Computed values

Formula & Space group & Case & Functional & Remark & Result \\
\hline
ordered Sc2Se0.5S2.5 & C2/m & substitutional Co impurity at the Sc site, Wyckoff position 4i (0.18, 0, 0.12) & r2SCAN with HSE06 band edges & - & zero-phonon line (ZPL) for electron capture at q = +1 0.71 eV; relaxation energy for electron capture in charge state +1 0.66 eV; average phonon energy for electron capture in charge state +1 27 meV; Huang–Rhys factor (lower bound) for electron capture in the +1 charge state 24.4; classical barrier for nonradiative electron capture in the +1 charge state 0.00 eV \\
TiSbS3 & Pnma & - & HSE06 hybrid DFT & - & theoretical smallest valence-to-conduction band separation at the same k-point 0.81 eV \\
F-43m ZnTe(110) on R-3m KTbS2(10-14) & - & - & r2SCAN+rVV10 & - & ideal work of separation (W_sep) 0.398 J/m2; minimum interfacial distance 2.38 Å; interface dipole 1.19 eV \\
Ag(O2)2F & C2/m & - & r2SCAN+rVV10 & - & average volume per atom 13.8 Å^3/atom \\
YInSe2 & R-3m & - & HSE06 hybrid DFT & - & theoretical smallest valence-to-conduction band separation at the same k-point 2.06 eV; theoretical Eg^SOC 1.15 eV \\
BaGeOF4 & Pbcm & vacancy on the F sublattice, 8e Wyckoff site, (x, y, z) = (0.32, 0.58, 0.52) & HSE06 hybrid DFT & further charges may be stable & ε(-1/+1) − Ev 4.22 eV; Ec − ε(-1/+1) 2.06 eV \\
Sc5Pd & C2/m & - & PET-MAD-S 1.6 (machine-learned potential) & - & lowest zone-centre optic mode frequency (negative when imaginary) 80.86 cm^-1 \\
ordered ZnTe0.2Se0.8 & I-4m2 & substitutional Al impurity at the Zn site, 4e Wyckoff site, (x, y, z) = (0, 0, 0.4) & HSE06 hybrid DFT & - & ε(0/+1) − Ev 2.05 eV; Ec − ε(0/+1) 0.02 eV \\
La2NF & R-3m & - & r2SCAN meta-GGA & - & modulus of rigidity 48 GPa; Young's modulus 123 GPa \\
KFeCr2O8 & C2/m & - & r2SCAN+U shifted to the HSE06 gap & - & direct absorption edge (α = 1 μm⁻¹) 3.33 eV; theoretical onset–gap separation (E_onset − E_gap) 0.18 eV; direct absorption edge (α = 10 μm⁻¹) 3.43 eV; optical absorption coefficient for vertical transitions at a wavelength of 589 nm 0.00 per μm; ideal solar cell efficiency for a 0.5 μm thick absorber with direct absorption only 2.3 % \\
CuScSeTe & R3m & -4.5% strain along [11-20], no Poisson relaxation & r2SCAN meta-GGA & - & energy relative to the unstrained structure 15.46 meV/atom; longitudinal stress in uniaxial tension (+) or compression (−) -3.986 GPa \\
NiAuO2 & R-3m & - & r2SCAN+U & - & magnetic polarization J 0.29 T; spin polarization at the Fermi level 33 % \\